Computed values

I4/mcm Ta2Si(101) on C2/c LuNbO4(010) by r2SCAN+rVV10 (remark: this method failed a lab check: work of separation) => work of interfacial separation 1.45 J/m²
RbI(100) [Fm-3m] on top of BaSnO3(100) [Pm-3m] by r2SCAN+rVV10 => work of interfacial separation 0.486 J/m², shortest distance across the interface 2.86 Å, interfacial dipole energy -0.392 eV
film of Sn(100) on B-terminated HfB2(0001) (aluminium diboride structure) by r2SCAN+rVV10 => work of separation (WoS) 2.23 J/m², contact angle (CA) 0 °, interface distance d_int 2.31 Å
Cr(110) on Ti-ended Ti2SC(0001) (211 MAX structure) by r2SCAN+rVV10 => work of separation (WoS) 4.55 J/m², W_adh (upper limit 2 × metal surface energy) 4.55 J/m², contact angle (CA) 63.2 °, interface distance d_int 2.42 Å
P42/mnm MgF2(100) on R-3m CuCrO2(1-102) by r2SCAN+rVV10 => work of interfacial separation 0.858 J/m², shortest distance across the interface 1.99 Å, interfacial dipole energy 0.558 eV
Ta5Si3(110) [I4/mcm] on top of Ti2N(110) [P42/mnm] by r2SCAN+rVV10 => work of interfacial separation 4.47 J/m², shortest distance across the interface 2.35 Å, ΔΦ (Ta5Si3 relative to Ti2N) 0.60 eV
AlInP2(100) [P-4m2] [zincblende (110)] on top of GaF3(10-14) [R-3c] by r2SCAN+rVV10 => work of interfacial separation 1.48 J/m², shortest distance across the interface 1.77 Å, interfacial dipole energy -1.92 eV
TaB(111) [Cmcm] on top of Cu(111) [Fm-3m], lattice match 2 by r2SCAN+rVV10 => work of interfacial separation 3.63 J/m², shortest distance across the interface 2.15 Å, ΔΦ (TaB relative to Cu) -0.664 eV